First-principles data

MnSi (space group Pm-3m); LDA; unit cell volume: 20.86 Å³; number of atoms in the cell: 2; volume per atom: 10.43 Å³
ordered Ga<sub>0.5</sub>Al<sub>0.5</sub>P (space group R3m); MACE-MPA-0 (machine-learned potential); unit cell volume (hexagonal axes): 998.6 Å³; number of atoms in the cell: 48; volume per atom: 20.80 Å³
rhombohedral CsGeBr3 (space group R3m); PBE; unit cell volume (hexagonal axes, Z = 3): 580.9 Å³
ordered Hf<sub>0.75</sub>Ti<sub>0.25</sub>Pd<sub>3</sub> (space group P-3m1); HSE06; unit cell volume (16 atoms): 248.4 Å³
PbS<sub>2</sub>Sn (space group R-3m); LDA; unit cell volume (hexagonal axes): 286.4 Å³; number of atoms in the cell: 12
CGaMo<sub>2</sub> MAX phase (space group P6<sub>3</sub>/mmc); PBEsol; unit cell volume (Z = 2): 104.0 Å³
La2V2N5 (space group C2/m); r2SCAN; unit cell volume (18 atoms): 242.3 Å³
NbO<sub>5</sub>Ta (space group P2/m); PBEsol; unit cell volume: 242.1 Å³; number of atoms in the cell: 14; volume per atom: 17.30 Å³
Fe5Ir4 (space group I4/mmm); PET-OMat-S (machine-learned potential) (remark: not the ground state); unit cell volume (18 atoms): 234.6 Å³
chalcopyrite CuBSe2 (space group I-42d); r²SCAN+D3(BJ)-ATM+SOC; unit cell volume (Z = 4): 267.5 Å³
Li<sub>3</sub>SSi (space group R-3m); r2SCAN; unit cell volume (hexagonal axes): 475.8 Å³; number of atoms in the cell: 30
Ga<sub>3</sub>InP<sub>3</sub>Sb (space group P3m1); optPBE-vdW; unit cell volume: 198.0 Å³; number of formula units Z: 1